Simulation summary

When trigonal Ge2As2Te5 in P-3m1, no. 164 is calculated with r²SCAN+rVV10, the cell volume is 247.0 Å³, the number of formula units Z is 1 and the volume per atom is 27.45 Å³.
When tetragonal HfSnTe4 in I-4, no. 82 is calculated with PET-OMAD-S (machine-learned potential), the unit cell volume (12 atoms) is 429.4 Å³ and the volume per atom is 35.78 Å³.
We ran GGA-PBEsol on tetragonal CdTi2Mo in P4/mmm, no. 123 and found that its unit-cell volume (4 atoms) is 67.05 Å³.
When tetragonal YZnSi in I41md, no. 109 is calculated with rVV10, the unit-cell volume (12 atoms) is 240.0 Å³.
When orthorhombic CsLiPtS2 in Fmmm, no. 69 is calculated with r²SCAN+rVV10, the unit cell volume is 934.4 Å³ and the number of formula units Z is 8.
We ran r2SCAN meta-GGA on orthorhombic NdGaO3 and found that its unit cell volume (Z = 4) is 232.2 Å³.
When hexagonal Cd4Te3Se in P63mc, no. 186 is calculated with GGA-PBEsol, the volume of the conventional unit cell is 524.5 Å³ and the number of formula units Z is 2.
When clinoenstatite (MgSiO3) in P21/c, no. 14 is calculated with HSE06 hybrid DFT, the cell volume V (40 atoms) is 418.8 Å³.
When triclinic Zr8ZnCd3O2 in P1, no. 1 is calculated with GGA-PBEsol, the unit cell volume is 257.8 Å³, the number of formula units Z is 1 and the volume per atom is 18.42 Å³.
We ran r²SCAN+rVV10 on monoclinic MnRuSb6 in C2/m, no. 12 and found that its unit cell volume is 823.0 Å³, its number of atoms in the cell is 32 and its volume per atom is 25.72 Å³.
When monoclinic Al2In2NP2As in Pm, no. 6 is calculated with TPSSh, the cell volume (Z = 1) is 164.9 Å³.
When YSi2 in P6/mmm is calculated with GGA-PBEsol, the volume of the conventional unit cell is 55.79 Å³ and the number of formula units Z is 1.
We ran MACE-MPA-0+D3(BJ) (machine-learned potential) on In2TeSe in P63mc and found that its volume of the conventional unit cell is 261.7 Å³ and its number of formula units Z is 2.
We ran r²SCAN+rVV10 on tetragonal Tl2HgS4 in P-42m, no. 111 and found that its volume of the unit cell (Z = 1) is 184.1 Å³ and its volume per atom is 26.30 Å³.
We ran r2SCAN meta-GGA on Ba2PI in R-3m and found that its unit cell volume (hexagonal axes) is 489.6 Å³ and its number of formula units Z is 3.
When Mg2HoCoCu8 in P63/mmc is calculated with GGA-PBE, the unit cell volume (24 atoms) is 348.5 Å³.
We ran r²SCAN+rVV10 on trigonal HfTiS2Se2 in P-3m1, no. 164 and found that its unit cell volume is 133.0 Å³, its number of formula units Z is 1 and its volume per atom is 22.16 Å³.
We ran MS2 on tetragonal BeCd2HgTe4 in I-42m, no. 121 and found that its volume of the conventional unit cell (Z = 2) is 493.5 Å³.
We ran r²SCAN+U on orthorhombic Zr11VO24 in Pmm2, no. 25 and found that its unit cell volume is 403.6 Å³ and its number of atoms in the cell is 36.
When cubic CsSrHgSb in F-43m, no. 216 is calculated with r²SCAN+rVV10, the volume of the unit cell (Z = 4) is 586.9 Å³ and the volume per atom is 36.68 Å³.
When cubic Ba3ZnO in Pm-3m, no. 221 is calculated with r2SCAN meta-GGA, the conventional cell volume (Z = 1) is 162.6 Å³.
We ran r2SCAN meta-GGA on rhombohedral AlB3Sb4 in R3m, no. 160 and found that its cell volume (hexagonal axes, Z = 3) is 496.2 Å³.
We ran r2SCAN meta-GGA on monoclinic LiMgAlH6 in P21, no. 4 and found that its unit-cell volume is 158.9 Å³ and its number of formula units Z is 2.
We ran SCAN on tetragonal Zr2MoMg in P4/mmm, no. 123 and found that its cell volume V (Z = 1) is 81.99 Å³ and its volume per atom is 20.50 Å³.